With DFT (r2SCAN), we obtain for CsCa(NO2)3 (R3) a lattice vibrational entropy at 50 K of 38 J/(mol K), a lattice vibrational entropy at 100 K of 108 J/(mol K), a lattice vibrational entropy at 200 K of 216 J/(mol K), a lattice vibrational entropy at 298 K of 289 J/(mol K), a lattice vibrational entropy at 600 K of 442 J/(mol K) and a lattice vibrational entropy at 1000 K of 569 J/(mol K).

Calculations on HfNbInC (P-3m1) with DFT (r2SCAN) yield an energy above the convex hull of 13 meV atom⁻¹, an energy of cohesion of 6.37 eV per atom, a N(E_F) of 0.26 per eV per atom, a bare Sommerfeld coefficient of 2.40 mJ/(mol K²), a crystallographic density D_x of 9.92 g/cm3 and a spin-orbit-corrected formation energy per atom of -0.670 eV per atom.

Calculations on Ag3GeF6 (Pnnm) with DFT (r2SCAN) yield an energy above the convex hull of 97 meV atom⁻¹, an energy of cohesion of 3.53 eV per atom, a N(E_F) of 0.20 per eV per atom, a bare Sommerfeld coefficient of 4.7 mJ/(mol K²) and a crystallographic density D_x of 6.18 g/cm3.

With PBEsol+DMFT, we obtain for Sc6RuSe2 (P-62m) (on the lattice of Sc6RuTe2) a linear specific heat coefficient γ of 21.663 mJ/(mol K²).

With PBEsol+DMFT, we obtain for Sc2Rh3In2 (R-3m) a linear specific heat coefficient γ of 7.812 mJ/(mol K²).

With r2SCAN+rVV10, we obtain for CsDyCdSe3 (Cmcm) a lattice vibrational entropy at 50 K of 49.8 J/(mol K), a lattice vibrational entropy at 100 K of 118.2 J/(mol K), a lattice vibrational entropy at 200 K of 209.4 J/(mol K), a lattice vibrational entropy at 298 K of 266.4 J/(mol K), a lattice vibrational entropy at 600 K of 369.6 J/(mol K) and a lattice vibrational entropy at 1000 K of 445.2 J/(mol K).

With DFT (r2SCAN), we obtain for Sc2MgAu4In (R-3m) an energy above the convex hull of 17 meV atom⁻¹, an energy of cohesion of 3.98 eV per atom, a N(E_F) of 0.42 per eV per atom, a bare Sommerfeld coefficient of 7.92 mJ/(mol K²), a crystallographic density D_x of 11.25 g/cm3 and a spin-orbit-corrected formation energy per atom of -0.760 eV per atom.

With DFT (r2SCAN), we obtain for K2PaIr3O12 (C2) an energy above the convex hull of 71 meV atom⁻¹, an energy of cohesion of 5.07 eV per atom, a N(E_F) of 0.19 per eV per atom, a bare Sommerfeld coefficient of 7.9 mJ/(mol K²), a crystallographic density D_x of 6.37 g/cm3 and a spin-orbit-corrected formation energy per atom of -1.567 eV per atom.

Calculations on SrCo2C2 (I4/mmm) with DFT (r2SCAN) yield an energy above the convex hull of 79 meV atom⁻¹, an energy of cohesion of 5.31 eV per atom, a N(E_F) of 0.23 per eV per atom, a bare Sommerfeld coefficient of 2.70 mJ/(mol K²) and a crystallographic density D_x of 6.22 g/cm3.

With DFT (r2SCAN), we obtain for La2Pt4AsP3 (P-4m2) an energy above the convex hull of 112 meV atom⁻¹, an energy of cohesion of 5.45 eV per atom, a N(E_F) of 0.25 per eV per atom, a bare Sommerfeld coefficient of 5.9 mJ/(mol K²), a crystallographic density D_x of 11.02 g/cm3 and a spin-orbit-corrected formation energy per atom of -1.075 eV per atom.

Calculations on AgTi4S8 (R-3m) with DFT (r2SCAN) yield an energy above the convex hull of 24 meV atom⁻¹, an energy of cohesion of 4.84 eV per atom, a N(E_F) of 0.48 per eV per atom, a bare Sommerfeld coefficient of 14.6 mJ/(mol K²) and a crystallographic density D_x of 3.45 g/cm3.

With r2SCAN+rVV10, we obtain for rock-salt YSb (Fm-3m) a heat capacity C_v at 50 K of 19.8 J/(mol K), a heat capacity C_v at 100 K of 37.6 J/(mol K), a heat capacity C_v at 200 K of 46.4 J/(mol K), a heat capacity C_v at 298 K of 48.2 J/(mol K), a heat capacity C_v at 600 K of 49.4 J/(mol K) and a heat capacity C_v at 1000 K of 49.8 J/(mol K).

With DFT (r2SCAN), we obtain for Hf3Ni12Sn (P4/mmm) an energy above the convex hull of 12 meV atom⁻¹, an energy of cohesion of 5.28 eV per atom, a N(E_F) of 0.10 per eV per atom, a bare Sommerfeld coefficient of 3.8 mJ/(mol K²), a crystallographic density D_x of 11.22 g/cm3 and a spin-orbit-corrected formation energy per atom of -0.401 eV per atom.

With PBEsol+DMFT, we obtain for FeNi2Te4 (C2/m) (+1% biaxial strain parallel to (001)) a linear specific heat coefficient γ of 20.895 mJ/(mol K²).

Calculations on NaRe2O2F6 (C2/m) with DFT (r2SCAN) yield an energy above the convex hull of 5 meV atom⁻¹, an energy of cohesion of 4.79 eV per atom, a N(E_F) of 0.20 per eV per atom, a bare Sommerfeld coefficient of 5.3 mJ/(mol K²), a crystallographic density D_x of 5.96 g/cm3 and a spin-orbit-corrected formation energy per atom of -2.310 eV per atom.

Calculations on Ni2InSe2S (Cc) with DFT (r2SCAN) yield an energy above the convex hull of 81 meV atom⁻¹, an energy of cohesion of 3.73 eV per atom, a N(E_F) of 0.14 per eV per atom, a bare Sommerfeld coefficient of 1.98 mJ/(mol K²) and a crystallographic density D_x of 5.50 g/cm3.